Simulation summary

Crystal; Symmetry; Theory; Remark; Result
NaCl-type BaPo; -; r2SCAN+rVV10; -; cell volume (Z = 4) 365.2 Å³
Pt5Ni; P4/mmm; r2SCAN; doubtful; volume of the unit cell (6 atoms) 87.65 Å³